Simulation summary

## MoC (No. 109)
r²SCAN results
ΔHf: -0.14 eV atom⁻¹
experiment: MoC (simple hexagonal, P-6m2): formation enthalpy = -8.4 kJ/mol, or -0.0435 eV/atom (298 K)

## CoAl6 (No. 63)
r²SCAN results
ΔHf: -0.16 eV atom⁻¹

## Pd0.25Pt0.75Si (No. 62), substitutionally disordered alloy
r²SCAN results
ΔHf: -0.65 eV atom⁻¹

## BiO(IO3) (No. 29)
r2SCAN+rVV10, corrected for spin-orbit coupling results
ΔHf: -0.77 eV atom⁻¹

## K3Tb3HfS8 (No. 166)
r2SCAN+rVV10 results
ΔHf: -2.12 eV atom⁻¹

## Cr5Rh6Sb (No. 12)
r²SCAN results
ΔHf: -0.23 eV atom⁻¹

## Sr3Cu2Sc2O5S2 (No. 139)
r2SCAN+D3 results
ΔHf: -2.70 eV atom⁻¹

## CuNiGaAl (No. 99)
HSE results
ΔHf: -0.38 eV atom⁻¹